Crystal	Space group	Functional	Average atomic basin volume of scandium from Bader analysis [Å³]	Average atomic basin volume of iron from Bader analysis [Å³]	Average atomic basin volume of germanium from Bader analysis [Å³]
ScFe4Ge6	Fmm2	r²SCAN	11.7	12.1	17.3